Simulation summary

1. GaCrRuO6 (space group P42nm): r2SCAN T$_{MF}$ 337 K, Curie–Weiss temperature -199 K, speed of the fastest magnons 24 km/s